First-principles data

Compound  Symmetry  System  Method  Remark  Result
MgCdTeSe  I212121  holes  HSE06 + spin-orbit coupling  -  Seebeck coefficient at 300 K (doping 1e+18 per cm³) 437 μV/K; Seebeck coefficient at 300 K (doping 1e+19 per cm³) 254 μV/K; Seebeck coefficient at 300 K (doping 1e+20 per cm³) 131 μV/K; Seebeck coefficient at 300 K (doping 1e+21 per cm³) 61 μV/K
BaSn2IF5  Pmma  electrons in the conduction band  r2SCAN + spin-orbit coupling  -  Seebeck coefficient at 300 K (doping 1e+18 per cm³) -418 μV/K; Seebeck coefficient at 300 K (doping 1e+19 per cm³) -226 μV/K; Seebeck coefficient at 300 K (doping 1e+20 per cm³) -82 μV/K; Seebeck coefficient at 300 K (doping 1e+21 per cm³) -60 μV/K
ScGaO3  C2/c  holes in the valence band  HSE06 + spin-orbit coupling  -  Seebeck coefficient at 300 K (doping 1e+18 per cm³) 633 μV/K; Seebeck coefficient at 300 K (doping 1e+19 per cm³) 436 μV/K; Seebeck coefficient at 300 K (doping 1e+20 per cm³) 245 μV/K; Seebeck coefficient at 300 K (doping 1e+21 per cm³) 96 μV/K
RuSe2  Pa-3  electrons  HSE06 + spin-orbit coupling  -  Seebeck coefficient at 300 K (doping 1e+18 per cm³) -354 μV/K; Seebeck coefficient at 300 K (doping 1e+19 per cm³) -170 μV/K; Seebeck coefficient at 300 K (doping 1e+20 per cm³) -49 μV/K
BaCa6O(PO4)4  R-3m  holes in the valence band  r2SCAN + spin-orbit coupling  The holes are so heavy that they may hop rather than move in bands, which the calculation assumes  Seebeck coefficient at 300 K (doping 1e+18 per cm³) 812 μV/K; Seebeck coefficient at 300 K (doping 1e+19 per cm³) 614 μV/K; Seebeck coefficient at 300 K (doping 1e+20 per cm³) 415 μV/K; Seebeck coefficient at 300 K (doping 1e+21 per cm³) 210 μV/K
Rb2PdI2Br4  I4/mmm  holes in the valence band  HSE06 + spin-orbit coupling  -  Seebeck coefficient at 300 K (doping 1e+18 per cm³) 504 μV/K; Seebeck coefficient at 300 K (doping 1e+19 per cm³) 312 μV/K; Seebeck coefficient at 300 K (doping 1e+20 per cm³) 155 μV/K; Seebeck coefficient at 300 K (doping 1e+21 per cm³) 70 μV/K
TaS3  P21/m  electrons  HSE06 + spin-orbit coupling  -  Seebeck coefficient at 300 K (doping 1e+18 per cm³) -448 μV/K; Seebeck coefficient at 300 K (doping 1e+19 per cm³) -253 μV/K; Seebeck coefficient at 300 K (doping 1e+20 per cm³) -92 μV/K; Seebeck coefficient at 300 K (doping 1e+21 per cm³) -12 μV/K
HgZn2Te3  Cc  holes in the valence band  HSE06 + spin-orbit coupling  -  Seebeck coefficient at 300 K (doping 1e+18 per cm³) 446 μV/K; Seebeck coefficient at 300 K (doping 1e+19 per cm³) 254 μV/K; Seebeck coefficient at 300 K (doping 1e+20 per cm³) 94 μV/K; Seebeck coefficient at 300 K (doping 1e+21 per cm³) 27 μV/K
NbSeCl3  P2/c  holes in the valence band  HSE06 + spin-orbit coupling  -  Seebeck coefficient at 300 K (doping 1e+18 per cm³) 572 μV/K; Seebeck coefficient at 300 K (doping 1e+19 per cm³) 375 μV/K; Seebeck coefficient at 300 K (doping 1e+20 per cm³) 188 μV/K; Seebeck coefficient at 300 K (doping 1e+21 per cm³) 57 μV/K
fergusonite LuNbO4  C2/c  electrons  r2SCAN + spin-orbit coupling  -  Seebeck coefficient at 300 K (doping 1e+18 per cm³) -687 μV/K; Seebeck coefficient at 300 K (doping 1e+19 per cm³) -489 μV/K; Seebeck coefficient at 300 K (doping 1e+20 per cm³) -297 μV/K; Seebeck coefficient at 300 K (doping 1e+21 per cm³) -142 μV/K
β-ruthenium tetraphosphide  -  electrons in the conduction band  HSE06 + spin-orbit coupling  -  Seebeck coefficient at 300 K (doping 1e+18 per cm³) -489 μV/K; Seebeck coefficient at 300 K (doping 1e+19 per cm³) -299 μV/K; Seebeck coefficient at 300 K (doping 1e+20 per cm³) -158 μV/K; Seebeck coefficient at 300 K (doping 1e+21 per cm³) -73 μV/K
β-tridymite silicon(IV) oxide  P63/mmc  holes in the valence band  r2SCAN + spin-orbit coupling  -  Seebeck coefficient at 300 K (doping 1e+18 per cm³) 762 μV/K; Seebeck coefficient at 300 K (doping 1e+19 per cm³) 564 μV/K; Seebeck coefficient at 300 K (doping 1e+20 per cm³) 366 μV/K; Seebeck coefficient at 300 K (doping 1e+21 per cm³) 170 μV/K
CaAu2O4  I41/a  holes in the valence band  r2SCAN + spin-orbit coupling  -  Seebeck coefficient at 300 K (doping 1e+18 per cm³) 604 μV/K; Seebeck coefficient at 300 K (doping 1e+19 per cm³) 408 μV/K; Seebeck coefficient at 300 K (doping 1e+20 per cm³) 228 μV/K; Seebeck coefficient at 300 K (doping 1e+21 per cm³) 130 μV/K
ordered SrSe0.2S0.8  C2/m  holes in the valence band  HSE06 + spin-orbit coupling  -  Seebeck coefficient at 300 K (doping 1e+18 per cm³) 496 μV/K; Seebeck coefficient at 300 K (doping 1e+19 per cm³) 305 μV/K; Seebeck coefficient at 300 K (doping 1e+20 per cm³) 145 μV/K; Seebeck coefficient at 300 K (doping 1e+21 per cm³) 49 μV/K
ZnGaAsS  R3m  electrons  HSE06 + spin-orbit coupling  -  Seebeck coefficient at 300 K (doping 1e+18 per cm³) -243 μV/K; Seebeck coefficient at 300 K (doping 1e+19 per cm³) -88 μV/K; Seebeck coefficient at 300 K (doping 1e+20 per cm³) -37 μV/K
barium metaniobate  Pbam  holes in the valence band  HSE06 + spin-orbit coupling  -  Seebeck coefficient at 300 K (doping 1e+18 per cm³) 668 μV/K; Seebeck coefficient at 300 K (doping 1e+19 per cm³) 471 μV/K; Seebeck coefficient at 300 K (doping 1e+20 per cm³) 280 μV/K; Seebeck coefficient at 300 K (doping 1e+21 per cm³) 112 μV/K